DFT results

Ca₂Ir₂Si₂B [#12] / r2SCAN / electric field gradient Vzz at B -2.62 ×10²¹ V/m² / electric field gradient asymmetry η at the boron nucleus 0.29 / absolute value of the nuclear quadrupole coupling constant of boron 2.57 MHz / highest-frequency B NQR line 1.30 MHz
C₂₀H₃₀Br₂Th [#42] / r2SCAN+rVV10 / electric field gradient Vzz at Th -20.1 ×10²¹ V/m² / electric field gradient asymmetry η at the thorium nucleus 0.32 / absolute value of the nuclear quadrupole coupling constant of thorium 1511 MHz / highest-frequency Th NQR line 445 MHz / electric field gradient Vzz at Br 9.68 ×10²¹ V/m² / electric field gradient asymmetry η at the bromine nucleus 0.61
GaCrIrO₆ [#102] / r2SCAN+U / electric field gradient Vzz at Ga 3.45 ×10²¹ V/m² / electric field gradient asymmetry η at the gallium nucleus 0.25 / absolute value of the nuclear quadrupole coupling constant of gallium 14.3 MHz / highest-frequency Ga NQR line 7.22 MHz / electric field gradient Vzz at Cr -2.83 ×10²¹ V/m² / electric field gradient asymmetry η at the chromium nucleus 0.80
CaFeRhAs₂ [#119] / r2SCAN / electric field gradient Vzz at Rh 2.59 ×10²¹ V/m² / electric field gradient asymmetry η at the rhodium nucleus 0.29 / electric field gradient Vzz at As 11.7 ×10²¹ V/m² / electric field gradient asymmetry η at the arsenic nucleus 0.42 / absolute value of the nuclear quadrupole coupling constant of arsenic 88.2 MHz / highest-frequency As NQR line 45.3 MHz